Simulation summary

| formula | symmetry | functional | result |
|---|---|---|---|
| Sc-Zr-Ga compound Sc$_{2}$ZrGa | #63 | r²SCAN | unit cell volume (Z = 4) 334.4 Å³ |
| Ta-V-Rh-Ni compound Ta$_{5}$VRhNi | #25 | HSE | cell volume V (Z = 1) 127.9 Å³ |
| Ta-Nb-Mo-W compound Ta$_{2}$Nb$_{4}$Mo$_{5}$W | #139 | r2SCAN+SOC | unit cell volume (24 atoms) 400.3 Å³ |
| Cu-Ag-Al compound Cu$_{2}$AgAl$_{3}$ | #123 | r²SCAN | unit-cell volume 85.05 Å³; number of formula units Z 1 |